Simulation summary

## La2Cr2Si2N [C2/m]
DFT-r2SCAN results
elastic constant C44: 85.0 GPa
elastic constant C55: 68.2 GPa
elastic constant C66: 65.5 GPa
elastic constant C15: 10.8 GPa
elastic constant C25: -8.5 GPa
elastic constant C35: -17.4 GPa

## La2ZnSi [Imm2]
DFT-r2SCAN results
bare conduction-electron plasma energy Ep: 3.41 eV
lowest unscreened intraband plasma energy over electric-field directions: 3.19 eV
lowest plasmon energy ħω_pl: 12.65 eV
plasmonic FOM (−Re ε/Im ε) at 633 nm: 0.10
solar absorptance of an opaque sample: 41 %
fraction of daylight transmitted by a 10-nm-thick film: 20 %

## Cs2Sb2B2O7 [P-3m1]
DFT-r2SCAN results
Sb quadrupolar coupling constant CQ (absolute value): 409 MHz
highest Sb NQR frequency: 123 MHz
EFG tensor eigenvalue Vzz for B: 0.059 ×10²¹ V/m²
asymmetry parameter η of the B EFG tensor: 0.00
B quadrupolar coupling constant CQ (absolute value): 0.058 MHz
highest B NQR frequency: 0.029 MHz

## NbPtGa [F-43m]
r2SCAN + spin-orbit coupling results
remark: The undoped crystal's own electrons and holes change the coefficient by 10 μV/K or more up to 10¹⁸ per cm³ at 600 K and up to 10¹⁹ at 900 K, and the second set's often at heavier doping and lower temperature too. Those values hang on the gap, and on giving electrons and holes the same relaxation time. HSE06 gives these bands a gap of 0.92 eV
σ/τ (undoped, 300 K): 2.7e-05 ×10¹⁸ per Ω m s
σ/τ (undoped, 600 K): 0.029 ×10¹⁸ per Ω m s
σ/τ (undoped, 900 K): 0.40 ×10¹⁸ per Ω m s

## Ga3AlNP3 [Pmm2]
PET-OMat-S (machine-learned potential) results
remark: without LO-TO splitting
maximum zone-center phonon frequency (no LO-TO splitting): 486 cm^-1

## CaMnSi2O6 [C2/c], (110) surface, O-terminated, with Mn beneath, from the bulk band edges
DFT-HSE06 results
surface electron affinity: 1.93 eV

## PtTe [P42/mmc], (101) surface, 6.8 Å film
HISS results
remark: doubtful: it includes the strain energy of another functional's geometry
surface energy γ: 0.72 J m-2

## AlAs (aluminum arsenide)
DFT-HSE06 results
computed smallest direct gap: 2.85 eV
mass density: 3.69 g/cm³
E_hull (compound itself excluded from the hull): -615 meV atom⁻¹
measured: smallest direct gap = 3.02 eV, density = 3.7 g/cm³